First-principles data

DFT (r2SCAN) predicts that BaZn11 [I41/amd] has a hyperbolic bandwidth of 0.00 eV and a mean imaginary dielectric constant ε₂ due to interband transitions at wavelengths of 800 to 2500 nm of 59. DFT (r2SCAN) gives Ag2 In2 Mg1 Pd2 Zr1 [P-4m2] a d_NN(Ag–In) of 2.82 angstrom, a d_NN(Mg–Ag) of 2.82 angstrom, a d_NN(Pd–In) of 2.82 angstrom and a d_NN(Zr–Pd) of 2.82 angstrom. DFT (r2SCAN) gives Ge1 O6 Ta2 [Cc] (at a temperature of 300 K) a 100 × F_cubic/F_harmonic at classical thermal displacements of 14, a four-phonon share of heat-carrying phonon scattering in per cent of 4 and a percentage contribution of tunneling to thermal conductivity of 9. r2SCAN+rVV10 gives As3 Co1 Cr2 V1 [C2/m] a total magnetic moment per atom of 0.58 Bohr magnetons per atom. DFT (r2SCAN) gives CaNiSn [C2/m] a σ_abs/V for a small spherical nanoparticle in water at λ = 400–700 nm of 23 μm²/μm³ and a σ_abs/V for a small spherical nanoparticle in water at λ = 700–1350 nm of 6.9 μm²/μm³. r2SCAN+rVV10 gives BiSb (bismuth antimonide) [R-3m] a Fermi-level density of states of 0.073 per eV per atom. DFT (r2SCAN) gives SrPdGe [I41md] an electric field gradient V_zz at Sr of 1.72 ×10²¹ V/m², an EFG asymmetry parameter η at the Sr site of 0.35, a magnitude of e²qQ/h at the Sr site of 12.7 MHz, a highest Sr NQR frequency of 2.09 MHz, an electric field gradient V_zz at Pd of -9.88 ×10²¹ V/m² and an EFG asymmetry parameter η at the Pd site of 0.40. DFT (r2SCAN) gives Er1 Pd2 Sn1 [Fm-3m] a shear elastic modulus of 29.0 GPa, a tensile modulus of 80.7 GPa, a Poisson coefficient of 0.39, a density of 11 g/cm³, a hydrostatic bulk modulus of 124 GPa and a universal anisotropy factor A_U of 0.15. DFT (r2SCAN) predicts that Ti2WC2 [P4/mbm] (remark: without LO-TO splitting) has an ω_max(Γ) of 630 cm⁻¹. DFT (r2SCAN) gives Cu1 Pt1 Ta1 Zn1 [F-43m] an ε″ (interband, 3 eV) of 13 and an ε″ (interband, 5 eV) of 12. DFT (r2SCAN) predicts that O8 Se2 V1 Y1 [Aem2] has an electric field gradient V_zz at Y of -1.86 ×10²¹ V/m², an EFG asymmetry parameter η at the Y site of 0.33, an electric field gradient V_zz at V of -4.54 ×10²¹ V/m², an EFG asymmetry parameter η at the V site of 0.77, a magnitude of e²qQ/h at the V site of 5.71 MHz and a highest V NQR frequency of 1.15 MHz. DFT (r2SCAN) predicts that Ca3RhC4 [C2/m] has a worst-axis resistivity scaling figure of merit ρ_0 × λ of 72.0 ×10⁻¹⁶ Ω m². r2SCAN shifted to the HSE06 gap with spin–orbit coupling gives Na2TlCl3 [Pmc21] a direct absorption onset at α = 1 μm⁻¹ of 4.20 eV, a calculated absorption onset relative to the band gap of 0.42 eV, a direct absorption onset at α = 10 μm⁻¹ of 4.53 eV, a direct-transition absorption coefficient α(589 nm) of 0.00 per μm and a theoretical maximum power conversion efficiency of a 0.5 μm thick solar cell from direct absorption of 0.0 %. r2SCAN+rVV10 gives Cd1 Hg2 S1 Se2 [Cmc21] a formation energy from the elements of -0.39 eV/atom. DFT (r2SCAN) gives Ni4Rh [I4/mmm] (remark: metallic, and in good metals electrons carry most of the heat) a bulk/shear modulus ratio of 2.03, a v_l of 6.13 km/s, a transverse speed of sound of 3.34 km/s, a v_m of 3.73 km/s, a characteristic Debye temperature Θ of 494 K and an amorphous limit of the lattice thermal conductivity of 1.4 W/mK. hybrid DFT (HSE06) gives Mg3 Rh2 Sc3 [P-62m] (remark: without LO-TO splitting) an ω_max(Γ) of 291 cm⁻¹. r2SCAN+rVV10 predicts that amorphous Zn71Sn29 oxide (remark: a learned potential made the glass) has a minimum thermal conductivity at 300 K (Cahill-Pohl model) of 0.97 W/mK, a high-temperature limit of the Cahill-Pohl minimum thermal conductivity of 1.1 W/mK, a compressional wave velocity of 5.24 km/s and a v_T of 2.58 km/s. DFT (r2SCAN) predicts that Mo1 Pt6 Ta1 [P-6m2] has a density of 19.48 g/cm³, a mean distance to the closest neighbouring atom of 2.731 angstrom, a cell length a of 5.545 angstrom, a lattice constant c of 4.635 angstrom and an average Pt-site bond length (12 nearest neighbors) of 2.798 angstrom. r2SCAN+rVV10 predicts that amorphous Si62La17B16Y5 oxynitride with 40% N (remark: a learned potential made the glass) has a density of 3.539 g/cm³, a tensile modulus of 99.5 GPa, an average cation CN of 4.47, a mean bond length ⟨d⟩ of 1.940 angstrom and an E_form of -2.30 eV/atom. DFT (r2SCAN) gives Ga1 Zn2 Zr2 [C2/m] an ε″ (interband, 0.5 eV) of 64, an ε″ (interband, 0.75 eV) of 44, an ε″ (interband, 1 eV) of 35, an ε″ (interband, 1.25 eV) of 28, an ε″ (interband, 1.5 eV) of 19 and an ε″ (interband, 2 eV) of 18. DFT (r2SCAN) predicts that Cr1 Ru2 Si1 [Fm-3m] has a convex hull distance ΔE_hull of 0.0 meV/atom, an atomization energy per atom of 5.71 eV/atom and a density of 9.23 g/cm³. DFT (r2SCAN) gives I4 Na2 Se1 [I4/mmm] an orientationally averaged effective hole mass (harmonic average) of 1.565 m_e. hybrid DFT (HSE06) predicts that La1 Li1 O2 [P21/c] has a calculated band gap of 5.19 eV. SOGGA gives Co substituting for Cr (next to 2 Cr and 6 V) in V3Cr3Mn2 [Pmmm] (1 in 12) (remark: doubtful: the result may owe much to the strain of another method's geometry) a DOS within ~0.4 eV of E_F of 0.773 states/eV per atom, a spin polarization near E_F of -11.67 %, a total spin moment m_s of the cell of 3.261 Bohr magnetons and a largest local magnetic moment (spin contribution) of 1.128 Bohr magnetons.